crystal; theory; remark; vibrational entropy at 300 K [k_B per atom]; ZPE [meV/atom]
glassy Co45Fe18Sc15B22 (at.%); DFT (r2SCAN); a learned potential made the glass; 3.02; 49.1
glassy Fe45Al20Co20B15 (at.%); DFT (r2SCAN); a learned potential made the glass; 2.95; 49.1
glassy Fe65Ni19B16 (at.%); DFT (r2SCAN); a learned potential made the glass; 3.19; 45.7
glassy Fe61Co19Zr14B6 (at.%); DFT (r2SCAN); a learned potential made the glass; 3.61; 37.7
(HfO2)0.667(Ta2O5)0.17(ZrO2)0.164 glass; r²SCAN+rVV10; a learned potential made the glass; 2.43; 69.2
Ge26As5Te44Se25 glass (at.%); r²SCAN+rVV10; a learned potential made the glass; 5.36; 23.2
Si0.93Al0.07O1.09N0.59 glass; r²SCAN+rVV10; a learned potential made the glass; 1.48; 106
(SiO2)0.788(B2O3)0.164(Al2O3)0.048 glass; r²SCAN+rVV10; "a learned potential made the glass; the cells have voids"; 1.68; 110